{"compound": "TlKGeCl5Br", "space_group": "No. 44", "system": "on the lattice of RbTlGeCl5Br", "method": "r²SCAN", "one-third of the trace of the high-frequency dielectric tensor": 3.306, "directionally averaged long-wavelength refractive index": 1.818}
{"compound": "Al4InPAs4", "space_group": "No. 160", "system": "+0.75% uniaxial strain along [0001]", "method": "PBEsol", "remark": "doubtful", "one-third of the trace of the high-frequency dielectric tensor": 10.06, "directionally averaged long-wavelength refractive index": 3.172}
{"compound": "GeZrSnO6", "space_group": "No. 8", "method": "PBEsol", "one-third of the trace of the high-frequency dielectric tensor": 4.495, "directionally averaged long-wavelength refractive index": 2.120}
{"compound": "Al2GaInP4", "space_group": "No. 8", "method": "r2SCAN+D3(BJ)", "one-third of the trace of the high-frequency dielectric tensor": 8.353, "directionally averaged long-wavelength refractive index": 2.890}
{"compound": "ScSb2SeS3Br", "space_group": "No. 8", "method": "PBEsol", "one-third of the trace of the high-frequency dielectric tensor": 10.76, "directionally averaged long-wavelength refractive index": 3.281}
{"compound": "ZnTe", "space_group": "F-43m", "system": "+1.5% shear strain between [001] and [110]", "method": "PBEsol", "remark": "doubtful", "one-third of the trace of the high-frequency dielectric tensor": 9.118, "directionally averaged long-wavelength refractive index": 3.020, "experimental value": "unstrained ZnTe (F-43m): refractive index 2.79 (at 1064 nm); unstrained ZnTe (cubic, F-43m): electronic permittivity 7.3 (300 K)"}
{"compound": "YGaO3", "space_group": "R3c", "method": "EV93", "one-third of the trace of the high-frequency dielectric tensor": 4.348, "directionally averaged long-wavelength refractive index": 2.085, "ne − no": -0.068}
{"compound": "LaInSe2", "space_group": "P21/m", "method": "N12", "remark": "doubtful", "one-third of the trace of the high-frequency dielectric tensor": 12.99, "directionally averaged long-wavelength refractive index": 3.604}
{"compound": "scheelite-type BaMoO4", "space_group": "I41/a", "method": "r²SCAN", "one-third of the trace of the high-frequency dielectric tensor": 3.377, "directionally averaged long-wavelength refractive index": 1.837, "ne − no": -0.006}
{"compound": "Mg2Na2AsSb", "space_group": "No. 99", "method": "PBEsol", "remark": "doubtful", "one-third of the trace of the high-frequency dielectric tensor": 9.110, "directionally averaged long-wavelength refractive index": 3.018}
{"compound": "CaNaP", "space_group": "No. 189", "method": "PBEsol", "remark": "doubtful", "one-third of the trace of the high-frequency dielectric tensor": 8.185, "directionally averaged long-wavelength refractive index": 2.861}